1. MgCuO2 (space group P-6m2, #187): PET-OMat-S (machine-learned potential) cell volume V 44.71 Å³, number of formula units Z 1